DFT results

r2SCAN+rVV10 run on PdIn6Bi2 (P-62m) finished: worst-axis ρ_0λ = 18.7 ×10⁻¹⁶ Ω m²